* Ag(100)|NiO|NiO|NiO at +0.3% strain: PBE+U work function W 3.63 eV, ordering energy E_order 72.3 meV, 2D stress of the film -1.62 N/m, interface separation work (W_sep) 0.475 J m⁻²
* Pt(100)|MgO|NiO|MgO at +1% strain: VASP (PBE+U) work function W 3.53 eV, ordering energy E_order 68.4 meV, 2D stress of the film -11.1 N/m, interface separation work (W_sep) 0.705 J m⁻²
* NiO/MgO/Au(100) under 0.5% compressive strain: VASP (PBE+U) work function W 4.30 eV, ordering energy E_order 47.9 meV, interface separation work (W_sep) 0.371 J m⁻²